Calculated properties

When orthorhombic Sc₅HfIn₆ in Immm, orthorhombic is calculated with DFT (r2SCAN), the size of the spin moment per scandium atom with spin-orbit interaction included is 0.42 μB and the size of the spin moment per hafnium atom with spin-orbit interaction included is 0.53 μB.
When orthorhombic Bi₂FeSbO₈ in Cmmm, orthorhombic is calculated with DFT (r2SCAN), the size of the spin moment per iron atom with spin-orbit interaction included is 3.71 μB.
We ran r²SCAN+rVV10 on rhombohedral Tl₃Pu₃HfS₈ in R3̄m, rhombohedral and found that its size of the spin moment per plutonium atom with spin-orbit interaction included is 4.53 μB.
We ran DFT (r2SCAN) on RbK2NpF6 in P21/c and found that its size of the spin moment per neptunium atom with spin-orbit interaction included is 3.30 μB and its total spin mag. moment incl. SO coupling is 3.88 μB per formula unit.
When rhombohedral Sc₄NiRu₂Sn in R3̄m, rhombohedral is calculated with DFT (r2SCAN), the size of the spin moment per nickel atom with spin-orbit interaction included is 0.56 μB, the size of the spin moment per ruthenium atom with spin-orbit interaction included is 0.28 μB and the total spin mag. moment incl. SO coupling is 0.79 μB per formula unit.
We ran DFT (r2SCAN) on tetragonal ScMnSb₂ in P4/nmm, tetragonal and found that its size of the spin moment per manganese atom with spin-orbit interaction included is 4.11 μB.
We ran r²SCAN+U+rVV10 on Tl4CrI6 in P4/mnc and found that its size of the spin moment per chromium atom with spin-orbit interaction included is 3.73 μB and its total spin mag. moment incl. SO coupling is 4.01 μB per formula unit.
We ran r²SCAN+rVV10 on Y2In3NpTe6 in C2/m and found that its size of the spin moment per neptunium atom with spin-orbit interaction included is 3.70 μB.
We ran r²SCAN+U on rhombohedral Cd₂FeSbO₆ in R3, rhombohedral and found that its size of the spin moment per iron atom with spin-orbit interaction included is 3.98 μB.
When trigonal SrEu₂I₆ in P3̄1m, trigonal is calculated with r²SCAN+rVV10, the size of the spin moment per europium atom with spin-orbit interaction included is 6.91 μB and the total spin mag. moment incl. SO coupling is 13.96 μB per formula unit.
We ran r²SCAN+U+rVV10 on Fr3CoO3 in P21/m and found that its size of the spin moment per cobalt atom with spin-orbit interaction included is 2.65 μB and its size of the spin moment per oxygen atom with spin-orbit interaction included is 0.32 μB.
When Ba2CeUS6 in P21/c is calculated with r²SCAN+rVV10, the size of the spin moment per cerium atom with spin-orbit interaction included is 0.90 μB and the size of the spin moment per uranium atom with spin-orbit interaction included is 1.11 μB.
We ran r²SCAN+U on monoclinic SrCoNpO₅ in C2/c, monoclinic and found that its size of the spin moment per cobalt atom with spin-orbit interaction included is 2.45 μB, its size of the spin moment per neptunium atom with spin-orbit interaction included is 1.01 μB and its total spin mag. moment incl. SO coupling is 3.94 μB per formula unit.
We ran DFT (r2SCAN) on Co4Ni4Ir in I4/mmm and found that its size of the spin moment per cobalt atom with spin-orbit interaction included is 2.03 μB, its size of the spin moment per nickel atom with spin-orbit interaction included is 0.78 μB, its size of the spin moment per iridium atom with spin-orbit interaction included is 0.77 μB and its total spin mag. moment incl. SO coupling is 11.31 μB per formula unit.
When monoclinic K₂LiPuBr₆ in P2₁/c, monoclinic is calculated with r²SCAN+rVV10, the size of the spin moment per plutonium atom with spin-orbit interaction included is 4.63 μB and the total spin mag. moment incl. SO coupling is 4.85 μB per formula unit.
When EuZnSbF in P4/nmm is calculated with DFT (r2SCAN), the size of the spin moment per europium atom with spin-orbit interaction included is 6.71 μB.